Within PET-OMat-S+D3(BJ) (machine-learned potential), CsKAg2TiTe4 (space group Pma2) is found to have a unit cell volume of 593.4 Å³ and a number of atoms in the cell of 18. InAl3B2P6 (space group P3m1) was studied in N12, where its unit cell volume (12 atoms) equals 211.1 Å³ and its volume per atom equals 17.59 Å³. CaMgSi (space group Pnma) was studied in DFT-LDA, where its unit cell volume (12 atoms) equals 258.0 Å³ and its volume per atom equals 21.50 Å³. 3C-SiC was studied in DFT-LDA, where its unit cell volume equals 80.90 Å³, its number of atoms in the cell equals 8 and its volume per atom equals 10.11 Å³. Within r²SCAN+rVV10, CsDyCdSe3 (space group Cmcm) is found to have a unit cell volume of 741.6 Å³ and a number of formula units Z of 4. triclinic CuAgNi6 (space group No. 2) was studied in GGA-PBEsol (remark: doubtful: it relaxed to a cell whose proportions differ from the given one's by over 8%), where its unit cell volume equals 90.12 Å³, its number of atoms in the cell equals 8 and its volume per atom equals 11.27 Å³. Within r²SCAN, hexagonal IrRu5 (space group No. 189) is found to have a unit cell volume of 81.61 Å³ and a number of formula units Z of 1. Within HSE06+D3(BJ), monoclinic NbTeSe (space group No. 8) (remark: doubtful: this method may have relaxed the cell to another structure than the given one) is found to have a unit cell volume (18 atoms) of 406.0 Å³ and a volume per atom of 22.55 Å³. Within r²SCAN, orthorhombic In7Cu2La3 (space group No. 65) is found to have a unit cell volume (24 atoms) of 608.4 Å³. tetragonal MnCsF4 (space group No. 127) was studied in r²SCAN+U, where its unit cell volume (12 atoms) equals 204.2 Å³. α-MoO3 was studied in PET-OMATPES (a learned potential that was trained on r²SCAN), at its own relaxed structure and not DFT's, where its unit cell volume (16 atoms) equals 206.1 Å³. Within r²SCAN, Cs3Ca2Cl7 (space group I4/mmm) is found to have a unit cell volume (24 atoms) of 815.0 Å³. rhombohedral LiNaSe (space group No. 166) was studied in GGA-PBEsol, where its unit cell volume (hexagonal axes) equals 365.5 Å³, its number of atoms in the cell equals 18 and its volume per atom equals 20.30 Å³. Within r²SCAN+rVV10, orthorhombic BeLa2Si5 (space group No. 38) is found to have a unit cell volume of 303.5 Å³ and a number of formula units Z of 2. fluorite-type LaH2 (space group Fm-3m) was studied in PW91, where its unit cell volume (Z = 4) equals 181.0 Å³. NbSn2Te2S2Se2 (space group Cm) was studied in rVV10, where its unit cell volume equals 504.1 Å³ and its number of formula units Z equals 2.